[DFT (LDA)] IrPtAg₃Al₅ [#99]: electronic DOS in a window of about ±0.2 eV centered on the Fermi energy = 0.305 states/eV per atom
[DFT-r2SCAN] CaRhP [#198], (001) surface, d_slab = 9.2 Å: electronic DOS in a window of about ±0.2 eV centered on the Fermi energy = 0.540 states/eV per atom
[DFT-r2SCAN] FeNbO₃ [#148]: electronic DOS in a window of about ±0.2 eV centered on the Fermi energy = 0.388 states/eV per atom, spin polarization near the Fermi level = -98.17 %, max. atomic spin moment ms = 3.599 μB
[DFT (LDA)] Hf₂CrNi [#123]: electronic DOS in a window of about ±0.2 eV centered on the Fermi energy = 1.052 states/eV per atom, mean magnitude of the group velocity on the Fermi surface = 3.054 10⁵ m/s, spin polarization near the Fermi level = -15.38 %, max. atomic spin moment ms = 0.922 μB
[DFT-r2SCAN] RhPtCu4 [P4/mmm], (101) surface, 10.5 Å film: electronic DOS in a window of about ±0.2 eV centered on the Fermi energy = 0.725 states/eV per atom
[WC] V2GaC [P63/mmc], +2% biaxial strain in the (0001) plane: electronic DOS in a window of about ±0.2 eV centered on the Fermi energy = 0.566 states/eV per atom
[DFT-r2SCAN] Zr3Co2Cu3 [P-62m], -1.5% uniaxial strain along [0001]: electronic DOS in a window of about ±0.2 eV centered on the Fermi energy = 0.803 states/eV per atom, energy relative to the unstrained structure = 0.852 meV atom⁻¹, longitudinal stress in uniaxial tension (+) or compression (−) = -1.566 GPa
[OFR2] Hf₃Ni [#123]: electronic DOS in a window of about ±0.2 eV centered on the Fermi energy = 0.960 states/eV per atom, mean magnitude of the group velocity on the Fermi surface = 2.944 10⁵ m/s
[DFT-r2SCAN] V4Au [I4/m], on the lattice of Ta4Au: electronic DOS in a window of about ±0.2 eV centered on the Fermi energy = 1.218 states/eV per atom
[DFT-HSE06] MgNi2Cu3 [P6/mmm] (remark: doubtful: the k-mesh, or the interpolation on it, may be too coarse): electronic DOS in a window of about ±0.2 eV centered on the Fermi energy = 0.292 states/eV per atom
[DFT (LDA)] Ta5Cr [P4/mmm]: electronic DOS in a window of about ±0.2 eV centered on the Fermi energy = 1.281 states/eV per atom
[DFT-HSE06] Cu8Se [I4/mmm], (100) surface, 7.8 Å film (remark: doubtful): electronic DOS in a window of about ±0.2 eV centered on the Fermi energy = 0.197 states/eV per atom